PBE predicts that TaVN2 (tantalum vanadium nitride) in Pmm2, orthorhombic has a conventional cell volume of 39.51 Å³, a number of formula units Z of 1 and a volume per atom of 9.877 Å³.
MS1 gives the Zr-In-Zn compound ZrInZn2 in I-4m2, tetragonal a unit cell volume of 149.1 Å³ and a number of formula units Z of 2.
PBE+D3(BJ) predicts that TiSnS2Se2 in Pm has a volume of the unit cell (6 atoms) of 133.8 Å³ and a volume per atom of 22.31 Å³.
HSE06 gives lanthanum scandate (LaScO3) in R-3c, rhombohedral a unit cell volume (hexagonal axes, Z = 6) of 396.9 Å³ and a volume per atom of 13.23 Å³.